Computed values

| formula | space group | functional | result |
|---|---|---|---|
| Ti3Ta18Nb3Hg5Cd | Cmm2, No. 35 | r2SCAN meta-GGA | volume of the unit cell 1112 Å³; number of atoms in the cell 60 |
| La3SbO3F3 | R3m, No. 160 | r2SCAN+rVV10 | volume of the unit cell (hexagonal axes) 1073 Å³; number of atoms in the cell 60 |
| Ti2Co2Pd | P4/mbm, No. 127 | r2SCAN meta-GGA | cell volume V (Z = 2) 135.5 Å³ |
| SrPd2Ge2 | I4/mmm, No. 139 | PET-OMat-S (machine-learned potential) | cell volume 205.4 Å³; number of atoms in the cell 10 |
| CoNiSi | Pnma, No. 62 | DFT (PBE) | unit cell volume 129.6 Å³; number of atoms in the cell 12 |
| Y2ZnSi3 | Fddd | r2SCAN meta-GGA | cell volume 1822 Å³; number of formula units Z 16; volume per atom 18.98 Å³ |
| TiTa3Si2 | Cmmm, No. 65 | DFT (PBEsol) | volume of the unit cell 375.6 Å³; number of formula units Z 4 |
| Ta2CSeTe | P3m1 | r2SCAN+D3(BJ) | unit-cell volume (Z = 1) 91.44 Å³ |